Simulation summary

SrMgZnIn2 [I4mm]; r²SCAN; spectral position of the reflectivity minimum: 610 nm; reflectivity at the bottom of the spectral dip: 57 %
tetragonal Hf3Co2Ru [P4/mmm, No. 123]; r²SCAN; spectral position of the reflectivity minimum: 600 nm; reflectivity at the bottom of the spectral dip: 44 %
tetragonal LaRh2GaSi [I4mm, No. 107]; r²SCAN; spectral position of the reflectivity minimum: 540 nm; reflectivity at the bottom of the spectral dip: 43 %
Hf2NbRu3 [P4/mmm]; r²SCAN; spectral position of the reflectivity minimum: 700 nm; reflectivity at the bottom of the spectral dip: 49 %
tetragonal CaIrGe [P4/nmm, No. 129]; r²SCAN; spectral position of the reflectivity minimum: 410 nm; reflectivity at the bottom of the spectral dip: 31 %
tetragonal BaAu2ZnGa [I-4m2, No. 119]; r²SCAN; spectral position of the reflectivity minimum: 740 nm; reflectivity at the bottom of the spectral dip: 60 %
monoclinic Ga2Al [C2/m, No. 12]; r²SCAN; spectral position of the reflectivity minimum: 580 nm; reflectivity at the bottom of the spectral dip: 81 %
Cu3NiO6 [Cmmm]; r²SCAN+U; spectral position of the reflectivity minimum: 550 nm; reflectivity at the bottom of the spectral dip: 41 %
orthorhombic Mg5Ag6Zn [Immm, No. 71]; r²SCAN; spectral position of the reflectivity minimum: 630 nm; reflectivity at the bottom of the spectral dip: 59 %
cubic TiAgAuZn [F-43m, No. 216]; r²SCAN; spectral position of the reflectivity minimum: 390 nm; reflectivity at the bottom of the spectral dip: 34 %
rhombohedral MgAu2Zn4 [R-3m, No. 166]; r²SCAN; spectral position of the reflectivity minimum: 510 nm; reflectivity at the bottom of the spectral dip: 55 %
Ca3Pt7Al2 [R-3m]; r²SCAN; spectral position of the reflectivity minimum: 690 nm; reflectivity at the bottom of the spectral dip: 58 %
monoclinic LiTi2O4 [P2/m, No. 10]; r²SCAN+U; spectral position of the reflectivity minimum: 660 nm; reflectivity at the bottom of the spectral dip: 7 %
Ti2Pd3Ag [P4/mmm]; r²SCAN; spectral position of the reflectivity minimum: 470 nm; reflectivity at the bottom of the spectral dip: 40 %
rhombohedral ScHf4S8 [R-3m, No. 166]; r²SCAN; spectral position of the reflectivity minimum: 630 nm; reflectivity at the bottom of the spectral dip: 11 %
cubic Fe2MnGe [F-43m, No. 216]; r²SCAN; spectral position of the reflectivity minimum: 480 nm; reflectivity at the bottom of the spectral dip: 42 %
tetragonal Ru2TiGa [P4/mmm, No. 123]; r²SCAN; spectral position of the reflectivity minimum: 410 nm; reflectivity at the bottom of the spectral dip: 55 %
tetragonal SrYNiO4 [I4mm, No. 107]; r²SCAN+U; spectral position of the reflectivity minimum: 550 nm; reflectivity at the bottom of the spectral dip: 9 %
monoclinic Pd2PtSe6 [C2/m, No. 12]; r²SCAN+rVV10; spectral position of the reflectivity minimum: 530 nm; reflectivity at the bottom of the spectral dip: 49 %
ScRh6Ir [Fm-3m]; r²SCAN; spectral position of the reflectivity minimum: 400 nm; reflectivity at the bottom of the spectral dip: 62 %
monoclinic YAu5 [Cm, No. 8]; r²SCAN; spectral position of the reflectivity minimum: 620 nm; reflectivity at the bottom of the spectral dip: 52 %
Sr2Ru2BP2 [C2/m]; r²SCAN; spectral position of the reflectivity minimum: 670 nm; reflectivity at the bottom of the spectral dip: 34 %
tetragonal Sr2Pt4AuAs3 [P-4m2, No. 115]; r²SCAN; spectral position of the reflectivity minimum: 670 nm; reflectivity at the bottom of the spectral dip: 45 %
hexagonal LaPt3Ga2 [P6/mmm, No. 191]; r²SCAN; spectral position of the reflectivity minimum: 400 nm; reflectivity at the bottom of the spectral dip: 32 %